* hcp Ga: r2SCAN+D3(BJ) volume of the unit cell 35.00 Å³, number of atoms in the cell 2
* La2ScTiS6 (P21/c, monoclinic): r2SCAN cell volume V 443.2 Å³, number of formula units Z 2
* HfSi2C3 (Imm2, orthorhombic): r2SCAN+D3(BJ) cell volume (12 atoms) 142.8 Å³
* La2FeGa6 (Fm-3m, cubic): PBEsol cell volume 687.6 Å³, number of formula units Z 4
* Ti2ZrNi (P4/mmm): HISS cell volume 65.99 Å³, number of formula units Z 1
* In2Al2AsSb3 (P-4m2, tetragonal): r2SCAN+SOC unit-cell volume 244.4 Å³, number of formula units Z 1
* Ca2AgAlTe4 (I-42m, tetragonal): PBEsol unit cell volume (16 atoms) 577.0 Å³, volume per atom 36.06 Å³
* Ag3TlHfS4 (P-43m, cubic): PET-OMAD-S (machine-learned potential) conventional cell volume 234.9 Å³, number of atoms in the cell 9, volume per atom 26.09 Å³
* ordered LaTe0.5Se0.25S1.25 (P1, triclinic): r2SCAN volume of the conventional unit cell 313.1 Å³, number of atoms in the cell 12
* Ba2CoAl (R3m, rhombohedral): r2SCAN volume of the unit cell (hexagonal axes, 12 atoms) 433.8 Å³
* Mn3ZnC (Pm-3m, cubic): HISS volume of the conventional unit cell 68.69 Å³, number of formula units Z 1
* Zr4PdAu (P4/mmm, tetragonal): PET-OMat-S (machine-learned potential) unit cell volume (Z = 1) 124.5 Å³
* ZrW3Si4 (Cmc21): PBEsol conventional cell volume 473.4 Å³, number of formula units Z 4
* Pb2SnSe2Te (P3m1, trigonal): CAM-B3LYP (remark: doubtful: it relaxed to a cell whose proportions differ from the given one's by over 8%) conventional cell volume 199.0 Å³, number of formula units Z 1
* Rb2AgInF6 (I4/m): HSE06 unit cell volume (Z = 2) 362.6 Å³
* ZrMn6GaSi5 (P-6m2, hexagonal): HSE12s (remark: doubtful) volume of the conventional unit cell 208.5 Å³, number of formula units Z 1, volume per atom 16.04 Å³
* GeSi5 (I-4m2, tetragonal): GFN1-xTB (tight binding) unit cell volume (Z = 2) 268.1 Å³
* rock-salt YSe (Fm-3m, cubic): r2SCAN+rVV10 cell volume 189.0 Å³, number of atoms in the cell 8, volume per atom 23.62 Å³
* TiNbW2N4 (Amm2, orthorhombic): HSE06 cell volume V (Z = 2) 159.9 Å³
* Sr3Ni (P6322): vdW-DF3-opt1 unit cell volume 306.4 Å³, number of formula units Z 2
* Ta3Mo5 (P-4m2): PBEsol volume of the unit cell (8 atoms) 128.5 Å³
* RuNi3Si8 (Cmmm, orthorhombic): PET-OMat-S (machine-learned potential) cell volume 331.2 Å³, number of atoms in the cell 24
* Hf9Zr12N22 (P-3m1): r2SCAN unit-cell volume 520.3 Å³, number of atoms in the cell 43
* Pb2NbSnS6 (P4/mmm, tetragonal): MACE-MPA-0 (machine-learned potential) cell volume V 242.1 Å³, number of formula units Z 1
* CdScGaC2 (P-4m2, tetragonal): SevenNet-0 (machine-learned potential) unit-cell volume 75.73 Å³, number of atoms in the cell 5, volume per atom 15.15 Å³
* ordered Zn0.25Cd0.75S0.75Se0.25 (Amm2, orthorhombic): PBE+D3 volume of the unit cell (16 atoms) 397.1 Å³, volume per atom 24.82 Å³
* VFe4Pt5 (P4/mmm): PBEsol volume of the unit cell (10 atoms) 134.7 Å³
* Cu3Sn (P63/mmc, hexagonal): SevenNet-l3i5 (machine-learned potential) unit-cell volume 115.7 Å³, number of formula units Z 2
* MgCdSb2 (P212121, orthorhombic): r2SCAN unit cell volume 464.2 Å³, number of formula units Z 4
* AgCuGaBS4 (Pc, monoclinic): r2SCAN+rVV10 unit cell volume (Z = 2) 276.0 Å³, volume per atom 17.25 Å³
* rhombohedral GeSe (R3m): RPBE (remark: doubtful: it relaxed to a cell whose proportions differ from the given one's by over 8%) unit cell volume (hexagonal axes, 6 atoms) 150.6 Å³, volume per atom 25.10 Å³
* Sr5CaRu3H18 (Imm2, orthorhombic): r2SCAN volume of the conventional unit cell 639.9 Å³, number of atoms in the cell 54